orthorhombic As1 O5 Sb1 [P2₁2₁2₁], T = 600 K | r2SCAN | frequency below which heat is carried (50%): 55 cm-1 | frequency below which heat is carried (90%): 140 cm-1
monoclinic La2 O6 Rh1 Sr1 [P2₁/c], (10-1) surface, outermost layer O, subsurface O, O and La | r2SCAN | surface energy: 1.0 J/m²
trigonal C2 Hf3 Sc1 Te2 [P3m1] | vdW-DF-cx | volume: 18 Å³ per atom
triclinic Al2 Br8 K1 [P-1] | r²SCAN+rVV10 | effective density of valence states at 300 K: 7.7e+20 per cm³ | distance to the next valence band of its spin: 0.00 eV
tetragonal Al3 Rh4 Ti1 [P4/mmm], neutral vacancy on the Al sublattice (VAl) (site 3 of 3), 32-site supercell, all Δμ = 0 relative to the elemental phases | optB88-vdW (remark: doubtful: it includes the strain energy of another functional's geometry) | defect formation energy: 1.6 eV
Ti2PdSb3 [P-4m2] | r2SCAN | lowest optical phonon at the zone centre (negative if imaginary): 60.73 cm⁻¹
PdMn [P4/mmm] | MS2 (remark: doubtful: the run may have ended in a false, metastable or unconverged electronic or spin state) | density of states within about 0.4 eV of the Fermi level: 0.377 states/eV per atom | largest spin moment on one atom: 3.966 μB [observed: PdMn (CuAuI type, P4/mmm): ordered moment = 4.4 μB (for Mn, 298 K, neutron diffraction)]
tetragonal Al1 Ge4 Pd3 Sr2 [P-4m2] | r2SCAN | wavelength (dip in reflectance): 460 nm | reflectance (dip in reflectance): 32 %
NiPt4Al5 [P4/mmm] | PET-OMat-S (machine-learned potential) | bulk modulus: 175 GPa
rhombohedral F15 Hf3 In1 [R-3c] | r2SCAN | electrons per atom (filled shells, In 5s): 0.4 | band centre from the valence band top (filled shells, In 5s): -4.45 eV | electrons per atom (filled shells, In 5p): 0.5 | band centre from the valence band top (filled shells, In 5p): -2.63 eV | electrons per atom (filled shells, Hf 5d): 1.4 | band centre from the valence band top (filled shells, Hf 5d): -3.25 eV
Sc4GeAs2S [P2/m] | HSE06 | calculated band gap: 0.0 eV
monoclinic Ac2 Li1 O6 W1 [P2₁/c] | r²SCAN+U | hole mass (along b): 12 m_e | hole mass (at 14° from the normal to the bc plane): 15 m_e | hole mass (at 14° from c): 45 m_e
trigonal F6 Rb2 W1 [P-3m1] | r²SCAN+U | energy above hull: 0.0 meV/atom | density: 5.17 g/cm³
tetragonal Au1 Cr1 Cu1 Mn1 [I-4m2] | r2SCAN | field gradient Vzz (Cr): 1.18 ×10²¹ V/m² | field gradient's asymmetry (Cr): 0.00 | quadrupole coupling size (Cr): 4.27 MHz | highest NQR line (Cr): 2.13 MHz | field gradient Vzz (Mn): -1.62 ×10²¹ V/m² | field gradient's asymmetry (Mn): 0.00
monoclinic Hf1 O6 Pt1 Sr2 [C2/m], negative charge carriers (e⁻) | HSE06 with spin–orbit coupling | Seebeck coefficient at 600 K (doping 1e+18 per cm³): -678 μV/K | Seebeck coefficient at 600 K (doping 1e+19 per cm³): -480 μV/K | Seebeck coefficient at 600 K (doping 1e+20 per cm³): -285 μV/K | Seebeck coefficient at 600 K (doping 1e+21 per cm³): -112 μV/K
orthorhombic Ag4 Ge2 Sc3 Si2 [Immm] | r2SCAN | interband ε2 (3 eV): 18 | interband ε2 (5 eV): 8.2